At the r2SCAN meta-GGA level, tetragonal Al7AuLa2 in P4mm, tetragonal shows a cell volume V of 210.2 Å³ and a number of formula units Z of 1.
At the r2SCAN meta-GGA level, SnGe4 in Imma shows a volume of the unit cell of 503.7 Å³, a number of formula units Z of 4 and a volume per atom of 25.19 Å³.